Simulation summary

* rock-salt potassium bromide, v(Br)^{×} center, q=0, unpaired electrons: 1: CCSD(T) embedded in RPA+ (remark: this method missed its lab check) formation energy (against half a free Br2 molecule) 4.74 eV
* C15 ZrZn2 (#227): B3LYP spin moment of Zr 0.65 μB
* Sc2Al3Ge (R-3m): r2SCAN electrons per atom (filled shells, Sc 3d) 1.9, band centre from the Fermi level (filled shells, Sc 3d) -1.76 eV, electrons per atom (filled shells, Al 3p) 2.3, band centre from the Fermi level (filled shells, Al 3p) -3.98 eV, electrons per atom (filled shells, Ge 4s) 1.3, band centre from the Fermi level (filled shells, Ge 4s) -9.17 eV
* ordered HgGe0.5Si0.5As2 (#82): r2SCAN+rVV10 elastic constant (C16) 0.4 GPa
* Cd3SbI3 (#221): r2SCAN volume 32.6 Å³ per atom
* La2AlSe (#63): r2SCAN+rVV10 absorption of a small sphere in water (400 to 700 nm) 26 μm²/μm³, absorption of a small sphere in water (700 to 1350 nm) 9.5 μm²/μm³
* Sr3YCoO6 (#167): r2SCAN+U rms displacement along one axis at 298 K (Sr) 0.072 Å, rms displacement along one axis at 298 K (Y) 0.061 Å, rms displacement along one axis at 298 K (Co) 0.056 Å, rms displacement along one axis at 298 K (O) 0.077 Å
* VZrCN (#160): PET-OMat-S (machine-learned potential) formation energy -1.00 eV per atom
* Ta5Fe4P4 (#87): r2SCAN states at the Fermi level 0.48 per eV per atom
* ZrNbAl4 (F-43m): r2SCAN interband ε2 (3 eV) 21, interband ε2 (5 eV) 12
* CsZnF4 (#15): r2SCAN mean Bader charge (Cs) 0.94 e, mean Bader charge (Zn) 1.74 e, mean Bader charge (F) -0.67 e
* Nd2(CN2)3 (neodymium(III) carbodiimide) (#12): HSE06 (remark: 4f levels left out) calculated least direct gap 3.69 eV